Simulation summary

| Compound | Symmetry | System | Theory | Remark | Result |
|---|---|---|---|---|---|
| As$_{2}$CaCu$_{4}$ | No. 166 | negative charge carriers (e⁻) | r2SCAN + SOC | The undoped crystal's own electrons and holes change the coefficient by 10 μV/K or more up to 10²¹ per cm³ at 300 K, up to 10²¹ at 600 K and up to 10²¹ at 900 K, and the second set's often at heavier doping and lower temperature too. Those values hang on the overlap, and on giving electrons and holes the same relaxation time. r2SCAN can close a real gap. HSE06 gives these bands no gap | thermopower at 900 K for a doping level of 1e+18 cm⁻³ -22 uV/K; thermopower at 900 K for a doping level of 1e+19 cm⁻³ -22 uV/K; thermopower at 900 K for a doping level of 1e+20 cm⁻³ -21 uV/K; thermopower at 900 K for a doping level of 1e+21 cm⁻³ -18 uV/K |
| SiO2 | C2221 | holes | HSE06 + SOC | - | thermopower at 900 K for a doping level of 1e+18 cm⁻³ 813 uV/K; thermopower at 900 K for a doping level of 1e+19 cm⁻³ 614 uV/K; thermopower at 900 K for a doping level of 1e+20 cm⁻³ 416 uV/K; thermopower at 900 K for a doping level of 1e+21 cm⁻³ 222 uV/K |
| BaGe$_{3}$Mg$_{4}$ | No. 123 | negative charge carriers (e⁻) | HSE06 + SOC | - | thermopower at 900 K for a doping level of 1e+18 cm⁻³ 31 uV/K; thermopower at 900 K for a doping level of 1e+19 cm⁻³ 27 uV/K; thermopower at 900 K for a doping level of 1e+20 cm⁻³ -7 uV/K; thermopower at 900 K for a doping level of 1e+21 cm⁻³ -57 uV/K |
| corundum-type Mg$_{4}$O$_{9}$Ta$_{2}$ | No. 165 | negative charge carriers (e⁻) | r2SCAN + SOC | - | thermopower at 900 K for a doping level of 1e+18 cm⁻³ -712 uV/K; thermopower at 900 K for a doping level of 1e+19 cm⁻³ -513 uV/K; thermopower at 900 K for a doping level of 1e+20 cm⁻³ -318 uV/K |